{"formula": "Sr3LaMnCrO8", "sg": "Amm2", "xc": "DFT-r2SCAN", "TC [K]": 171, "T_ord (mean field) [K]": 416, "paramagnetic Curie–Weiss temperature [K]": -440}
{"formula": "CaMg3Cu2", "sg": "P6/mmm", "xc": "DFT-r2SCAN", "n(Cu 3d) per atom summed over filled states": 9.9, "EF-referenced center of mass of the occupied Cu 3d partial DOS [eV]": -2.98}
{"formula": "Y4CPS2", "sg": "P2/m", "xc": "DFT-r2SCAN", "single-crystal elastic constant C46 [GPa]": 17.9}
{"formula": "Rb2Cu2TiS4", "sg": "P42/mcm", "case": "V_Rb defect, at the allowed chemical potentials that minimize its formation energy", "xc": "r2SCAN with HSE06 band edges", "remark": "further charges may be stable", "E_form at the VBM (q = -1) [eV]": 0.82}
{"formula": "Ti2AuGa", "sg": "P4/mmm", "xc": "DFT-r2SCAN", "mean atoms-in-molecules (AIM) basin volume for Ti [Å^3]": 11.4, "mean atoms-in-molecules (AIM) basin volume for Au [Å^3]": 22.3, "mean atoms-in-molecules (AIM) basin volume for Ga [Å^3]": 19.9}
{"formula": "PdCrSe4", "sg": "P2/m", "xc": "DFT-HSE06", "remark": "doubtful: it includes the strain energy of another functional's geometry", "ΔEf [eV per atom]": -0.45}
{"formula": "La2Pd4NiSb3", "sg": "P-4m2", "case": "V_Pd^{×} defect (site 2 of 3), 30-atom simulation cell", "xc": "DFT-r2SCAN", "average nearest-neighbor outward relaxation at the defect site [angstrom]": -0.106, "maximum host-atom displacement [angstrom]": 0.108}
{"formula": "C4H16Cl6N2Ti", "sg": "Pnnm", "xc": "r2SCAN+rVV10", "energy above the hull (EAH) [meV/atom]": 60, "cohesive energy per atom [eV per atom]": 3.78, "ρ_calc [g/cc]": 1.67}
{"formula": "Gd4SiS3", "sg": "I4/mmm", "xc": "DFT-r2SCAN", "ΔEf [eV per atom]": -1.96}
{"formula": "NaFe2Mo3O12", "sg": "P-1", "xc": "r2SCAN+U", "density-of-states mass of conduction electrons [m_e]": 7.6, "NC (300 K) [cm^-3]": 5.3e+20, "energy of the next same-spin conduction band above the lowest conduction band [eV]": 0.00, "effective hole mass for density of states calculations [m_e]": 11, "effective density of states in the valence band at 300 K [cm^-3]": 9.8e+20, "spacing between the uppermost valence band and the next one of like spin [eV]": 0.03}
{"formula": "Ti2FeRu", "sg": "Fm-3m", "xc": "DFT-r2SCAN", "modulus of elasticity in shear [GPa]": 114, "Young's modulus [GPa]": 290, "Poisson's ratio (μ)": 0.28, "ρ_calc [g/cc]": 7.71, "bulk modulus B [GPa]": 216, "universal anisotropy index A^U": 0.38}
{"formula": "monoclinic ZrO2", "case": "Co_Zr defect", "xc": "r2SCAN with HSE06 band edges", "emission bandwidth at 300 K for electron capture by a center of charge -1 [eV]": 0.60}
{"formula": "Ga3AlP3As", "sg": "Pm", "xc": "GFN1-xTB (tight binding)", "arithmetic mean of the Voigt and Reuss shear moduli [GPa]": 35.58, "Hill-averaged Young's modulus [GPa]": 90.69, "Poisson's ratio (Voigt–Reuss–Hill average)": 0.275, "hardness (Vickers, empirical estimate) [GPa]": 5.372, "vL (polycrystal) [km s⁻¹]": 5.533, "isotropic aggregate VS [km s⁻¹]": 3.085}
{"formula": "Ba2Ir5B4", "sg": "Fmmm", "xc": "DFT-r2SCAN", "perceptual lightness L*": 74, "CIELAB a*": 3, "colour coordinate b*": 7, "C*": 8}
{"formula": "CeRh", "sg": "Cmcm", "xc": "DFT-r2SCAN", "unscreened free-carrier plasma energy ħω_p [eV]": 3.69, "smallest eigenvalue of the unscreened plasma frequency tensor [eV]": 3.33, "energy of the lowest plasmon mode [eV]": 11.67, "solar absorptivity of the opaque material [%]": 43, "visible light transmittance of a 10 nm film [%]": 17, "width of the hyperbolic frequency range [eV]": 0.00}
{"formula": "Ba2SrCaTe4", "sg": "P2/m", "xc": "r2SCAN+rVV10", "V/N [Å³ per atom]": 38.7}